First-principles data

Formula & Space group & Theory & Result & experiment \\
\hline
Fe1 O6 Pb1 Te2 & No. 15 & r2SCAN+U+rVV10 & energy above hull 107 meV/atom; density 6.01 g/cm³; formation energy with spin-orbit coupling -1.194 eV/atom & - \\
beta-Li$_{3}$N & - & DFT-r2SCAN & energy above hull 8 meV/atom; cohesive energy 2.82 eV/atom; density 1.72 g/cm³ & Li3N (hexagonal, P6/mmm): density 1.27 g/cm³ (298 K) \\